Calculations on Ni3Ge [P63/mmc] (-2.4% uniaxial strain along [1-100]) with r2SCAN+rVV10 yield a volume of 10.8 Å³ per atom.
Calculations on glassy Zn0.74Sn0.26Ox with r2SCAN+rVV10 (remark: a learned potential made the glass) yield a harmonic heat capacity (500 K) of 0.517 J/(g K) and a harmonic heat capacity (600 K) of 0.531 J/(g K).
With r2SCAN+rVV10, we obtain for C6H12Ga4O18P6 [P-1, No. 2] a computed band gap of 5.50 eV.
With r2SCAN, we obtain for ScMgPt [Pnma, No. 62] a resistivity times mean free path along worst axis of 32.1 ×10⁻¹⁶ Ω m².
With r2SCAN, we obtain for ScHfCu4 [P4/mmm] a log moment slope with log volume of -0.26 and a hydrostatic bulk modulus of 129 GPa.
Calculations on ZnIrCl6 [C2] with r2SCAN yield a mean spins with what they induce (Ir) of 0.99 μB.
Calculations on CaZnSbH [P3m1, No. 156] with r2SCAN with spin–orbit coupling yield a valence split off energy of 0.53 eV, a valence spin splitting of 0.00 meV and a conduction spin splitting of 6 meV.
Calculations on C5H5N5O5 [C2/c, No. 15] with r2SCAN+rVV10 yield an electrons per atom (filled shells, C 2p) of 2.4, a band centre from the valence band top (filled shells, C 2p) of -6.34 eV, an electrons per atom (filled shells, H 1s) of 0.5, a band centre from the valence band top (filled shells, H 1s) of -8.01 eV, an electrons per atom (filled shells, O 2p) of 4.4 and a band centre from the valence band top (filled shells, O 2p) of -3.82 eV.
With r2SCAN, we obtain for Rh2PtZn4 [I4/mmm, No. 139] a volume of 14.9 Å³ per atom.
Calculations on I4/mmm Pt2Si(101) grown on I4/mmm Sr4P2O(001) with r2SCAN+rVV10 yield a shortest distance across of 2.49 Å and an interface dipole of 2.41 eV.
With r2SCAN+U, we obtain for Ba3CaCuSi6O17 [Ama2, No. 40] an energy above hull of 8 meV/atom and a density of 3.86 g/cm³.
With r2SCAN, we obtain for LaTa4O12 [Im-3m, No. 229] (remark: the magnetic order is undecided) a largest atomic moment of 0.09 μB, a magnetisation of 0.05 T, a size of the spin polarisation at Fermi level of 74 % and a lead of parallel spins over the best other order of 3 meV per magnetic atom.